Calculated properties

Compound & Symmetry & System & lab value & Theory & Remark & Calculated bandgap [eV] \\
\hline
SmAgO2 & R-3m & - & - & r²SCAN & 4f levels left out & 2.94 \\
ordered Mg$_{0.5}$Zn$_{0.25}$Cd$_{0.25}$Te & I$\bar{4}$, no. 82 & - & - & HSE06 & - & 2.52 \\
Sn$_{3}$Ge$_{2}$Pb & I$\bar{4}$m2, no. 119 & - & - & r²SCAN & - & 0.00 \\
NaCrF6 & Pnma & - & - & HSE06 & - & 2.90 \\
MgCd$_{2}$WO$_{6}$ & R3, no. 146 & at 7.5 GPa & - & HSE06 & - & 4.13 \\
AsPO$_{2}$F$_{2}$ & P1, no. 1 & - & - & HSE06+D3(BJ) & - & 4.94 \\
NiAg$_{2}$Cu$_{2}$Ir$_{2}$ & P1, no. 1 & P1 ordered phase, 46% dissimilar pairs & - & HSE06 & - & 0.00 \\
Cu$_{2}$BeGeSe$_{4}$ & I$\bar{4}$, no. 82 & - & - & an optimally tuned hybrid with spin-orbit coupling & - & 1.38 \\
aluminium monotelluride (AlTe) & P6$_{3}$/mmc, no. 194 & - & - & an optimally tuned hybrid with spin-orbit coupling & - & 1.77 \\
FeRh$_{2}$In & P4/mmm, no. 123 & uniaxial strain ε = -4.5% along [100] & - & HSE06 & - & 0.00 \\
HFeOSe & Pm & -2% biaxial strain in the (010) plane & - & PBEsol & - & 0.00 \\
Ca$_{2}$GaIO$_{6}$ & R3, no. 146 & - & - & LC-ωPBE & - & 9.89 \\
InCl & Cmcm & -0.75% biaxial strain in the (001) plane & - & DD-RSH-CAM & - & 1.93 \\
Sr$_{2}$AcUO$_{6}$ & P2$_{1}$/c, no. 14 & - & - & r2SCAN+U & - & 2.71 \\
Sr2AuGe & Amm2 & - & - & HSE06 & - & 0.00 \\
Zr$_{2}$TaSe$_{4}$Te$_{2}$ & C2/m, no. 12 & - & - & HISS & - & 0.00 \\
AgMg(CO$_{3}$)$_{2}$ & P$\bar{1}$, no. 2 & - & - & r²SCAN & - & 0.66 \\
CeSm$_{2}$YN$_{4}$ & P2/m, no. 10 & - & - & HSE06 & 4f levels left out & 0.00 \\
TiCo2Ga & Fm-3m & +3% biaxial strain in the (001) plane & - & PBEsol & - & 0.00 \\
Cu$_{2}$MnI$_{4}$ & I$\bar{4}$2m, no. 121 & constrained to the Cu$_{2}$CoI$_{4}$ lattice & - & HISS & - & 3.83 \\
ordered Mg$_{0.5}$Cd$_{0.5}$S & P$\bar{4}$m2, no. 115 & - & - & HSE06 & - & 3.14 \\
In$_{2}$Si$_{0.7}$Ge$_{1.3}$O$_{7}$ & C2/m, no. 12 & disordered solid solution & - & HSE06 & - & 4.12 \\
dicalcium ruthenate (Ca$_{2}$RuO$_{4}$) & I4/mmm, no. 139 & - & - & HSE06 & - & 0.00 \\
C$_{14}$H$_{12}$N$_{4}$ & P$\bar{1}$, no. 2 & - & - & HSE06 & - & 3.50 \\
LiCa$_{2}$Si$_{3}$ & Pnnm, no. 58 & - & - & r²SCAN & - & 0.00 \\
PtSbAs & P2$_{1}$3, no. 198 & - & - & HSE06 & - & 0.40 \\
KSb$_{5}$S$_{8}$ & Pc, no. 7 & - & optical gap 1.82 eV (crystalline) & HSE06+D3 & - & 2.08 \\